Simulation summary

ZrHgSnTe (#129) by r2SCAN meta-GGA => cell volume V 206.8 Å³, number of formula units Z 2, volume per atom 25.85 Å³
BaAm(PO<sub>4</sub>)<sub>2</sub> (#15) by r2SCAN meta-GGA => cell volume (48 atoms) 620.2 Å³
SrZrO3 (Pnma) by MACE-MPA-0 (machine-learned potential) => conventional cell volume (Z = 4) 287.3 Å³
InSc<sub>2</sub>AlN<sub>4</sub> (#115) by MACE-MPA-0 (machine-learned potential) => unit-cell volume 110.3 Å³, number of formula units Z 1
GeSi<sub>3</sub>O<sub>8</sub> (#65) by rigid-ion Morse (force field) => unit-cell volume 206.7 Å³, number of atoms in the cell 24
ScNiAl<sub>2</sub> (#63) by PET-OMAD-S (machine-learned potential) => cell volume 249.6 Å³, number of atoms in the cell 16
Nd<sub>11</sub>As<sub>12</sub>Se<sub>11</sub> (#6) by r2SCAN meta-GGA => unit-cell volume (34 atoms) 827.6 Å³, volume per atom 24.34 Å³
BaSrZrS<sub>4</sub> (#11) by DFT (PBEsol) => cell volume V 392.4 Å³, number of atoms in the cell 14
iron monosilicide (#216) by DFT (PBEsol) => unit cell volume 132.9 Å³, number of atoms in the cell 8
MgMnO(PO4) (C2/c) by r2SCAN meta-GGA => volume of the unit cell 346.6 Å³, number of atoms in the cell 32
Cu<sub>2</sub>UO<sub>2</sub>(PO<sub>4</sub>)<sub>2</sub> (#12) by r2SCAN meta-GGA => unit cell volume 391.5 Å³, number of formula units Z 2
BaCaMg<sub>2</sub> (#123) by MACE-MPA-0 (machine-learned potential) => conventional cell volume 145.3 Å³, number of formula units Z 1
CsBrCl<sub>4</sub> (#140) by r²SCAN+rVV10 => unit cell volume 840.2 Å³, number of atoms in the cell 24
TaZnGaMg (I-4m2) by DFT (PBEsol) => volume of the unit cell 128.8 Å³, number of atoms in the cell 8
Sr<sub>2</sub>NiCu<sub>3</sub>Si<sub>2</sub> (#156) by r²SCAN+rVV10 => conventional cell volume 151.8 Å³, number of atoms in the cell 8
Mg<sub>2</sub>Sc<sub>2</sub>Pd (#139) by SevenNet-l3i5 (machine-learned potential) => volume of the conventional unit cell (Z = 2) 216.3 Å³
RaAuAmSe<sub>3</sub> (#63) by r²SCAN+rVV10 => unit-cell volume 670.3 Å³, number of atoms in the cell 24, volume per atom 27.93 Å³
SnSiS<sub>2</sub>Se<sub>2</sub> (#10) by PBE+D3(BJ) => cell volume 132.5 Å³, number of formula units Z 1
NiRuAl2 (P4/mmm) by r2SCAN meta-GGA => volume of the conventional unit cell 50.32 Å³, number of formula units Z 1
Pb<sub>2</sub>Rh (#140) by PET-MAD-S 1.6 (machine-learned potential) => unit-cell volume (12 atoms) 268.1 Å³
21R-silicon carbide (#160) by PET-MAD-S 1.6 (machine-learned potential) => unit-cell volume (hexagonal axes, Z = 21) 434.8 Å³
cubic potassium antimonide by SevenNet-l3i5+D3(BJ) (machine-learned potential) => conventional cell volume 594.4 Å³, number of formula units Z 4, volume per atom 37.15 Å³
RuAs4 (P-1) by r²SCAN+D3(BJ)-ATM => unit cell volume 282.7 Å³, number of atoms in the cell 15, volume per atom 18.85 Å³
Zn2SeTe (P3m1) by Stillinger-Weber (force field) => unit cell volume 102.6 Å³, number of atoms in the cell 4